DFT results

Calculations on the arsenic vacancy in Sr3Mg2Cu2As4 [P-3m1, #164] (Wyckoff position 2d (1/3, 2/3, 0.61)) with r2SCAN with HSE06 band edges yield an E(0/+1) - E_VBM of 0.86 eV and a donor ionization energy (0/+1) of 0.14 eV.

Calculations on F on O's site in NH4Y(C2O4)(SO4)·H2O [P21/c] (site 4e at 0.18 0.08 0.95) with DD-RSH-CAM yield an E(0/+1) - E_VBM of 5.47 eV, a donor ionization energy (0/+1) of 2.56 eV, an acceptor ionization energy (−1/0) of 5.93 eV and an E_CBM - E(−1/0) of 2.09 eV.

With HSE06, we obtain for N on O's site in Y3AlO6 [Cmc21] (site 4a at 0 0.45 0.71) an acceptor ionization energy (−1/0) of 2.11 eV and an E_CBM - E(−1/0) of 3.97 eV.

With r2SCAN with HSE06 band edges, we obtain for a carbon-on-oxygen substitution in alpha-PbO2-type TiO2 (remark: further charges may be stable) an E(−2/+4) - E_VBM of 2.86 eV and an E_CBM - E(−2/+4) of 1.33 eV.